DFT results

Q: What does PBEsol+DMFT give for Hf3Ti5C4S2O2 [Pm] (on the lattice of Hf3Zr5C4S2O2)?
A: The Sommerfeld coefficient is 14.02 mJ/(mol K²).

Q: What does PBEsol+DMFT give for Sc3Ti3FeBiSb [P-6]?
A: The Sommerfeld coefficient is 56.988 mJ/(mol K²).

Task: estimate the PBEsol+DMFT result for monoclinic MnCuSi$_2$ [P2$_1$].
Answer: Sommerfeld coefficient 1.300 mJ/(mol K²)

Q: What does PBEsol+DMFT give for hexagonal Ni$_3$InSi$_2$ [P6/mmm]?
A: The Sommerfeld coefficient is 3.894 mJ/(mol K²).

Task: estimate the PBEsol+DMFT result for orthorhombic FeAl$_6$ [Cmcm].
Answer: Sommerfeld coefficient 5.971 mJ/(mol K²)

Q: What does PBEsol+DMFT give for Ta3Fe8Sn [R3m]?
A: The Sommerfeld coefficient is 130.7 mJ/(mol K²).

Task: estimate the PBEsol+DMFT result for monoclinic CoPd$_3$ [C2/m].
Answer: Sommerfeld coefficient 98.28 mJ/(mol K²)

Q: What does PBEsol+DMFT give for tetragonal MoCo [P4/mmm] (-2% biaxial strain in the (001) plane)?
A: The Sommerfeld coefficient is 3.504 mJ/(mol K²).

Q: What does PBEsol+DMFT give for cubic CoNi$_3$S$_4$ [P-43m]?
A: The Sommerfeld coefficient is 21.936 mJ/(mol K²).

Q: What does PBEsol+DMFT give for rhombohedral Ti$_3$Nb$_3$Au$_2$ [R32]?
A: The Sommerfeld coefficient is 10.208 mJ/(mol K²).

Task: estimate the PBEsol+DMFT result for Ni3AgCu2 [P3m1].
Answer: Sommerfeld coefficient 46.452 mJ/(mol K²)

Q: What does PBEsol+DMFT give for CoNiIr [P3m1]?
A: The Sommerfeld coefficient is 25.173 mJ/(mol K²).

Q: What does PBEsol+DMFT give for orthorhombic WPt$_2$Ni [Pmmm]?
A: The Sommerfeld coefficient is 8.120 mJ/(mol K²).

Task: estimate the PBEsol+DMFT result for cubic NbCo$_5$ [F-43m] (at 6 GPa).
Answer: Sommerfeld coefficient 100.14 mJ/(mol K²)

Task: estimate the PBEsol+DMFT result for monoclinic Zr$_3$NbSi$_4$ [Pm].
Answer: Sommerfeld coefficient 9.096 mJ/(mol K²)

Q: What does PBEsol+DMFT give for cubic BaSrNiSbO$_6$ [F-43m] (-2% biaxial strain in the (001) plane)?
A: The Sommerfeld coefficient is 12.95 mJ/(mol K²).